Computed values

compound, symmetry, system, method, result
Ca2Si, "Fm-3m, cubic", -, DFT-r2SCAN, distance to the next valence band 0.00 eV
Si, -, complex of Au at a substitutional site and In at a substitutional site (AuSi–InSi), DFT-r2SCAN, binding energy (positive if they attract) (Au_Si(+1) + In_Si(-1) → Au_Si–In_Si(0)) 1.23 eV; binding energy (positive if they attract) (Au_Si(0) + In_Si(-1) → Au_Si–In_Si(-1)) 0.82 eV; binding energy (positive if they attract) (Au_Si(-1) + In_Si(-1) → Au_Si–In_Si(-2)) 0.45 eV
Fr3CoH6, Fm-3m, -, DFT-r2SCAN, mean Bader charge (Fr) 0.79 e; mean Bader charge (Co) 0.50 e; mean Bader charge (H) -0.48 e
anti-CdI2-type Ti2O, -, -, r2SCAN+D4, bulk modulus 200 GPa